First-principles data

Crystal	Space group	Case	Method	Perpendicular strain ε$_⊥$ along the (0001) normal [%]
trigonal InAl$_2$N$_3$	P3m1	-3% biaxial strain in the (0001) plane	DFT-PBEsol	1.423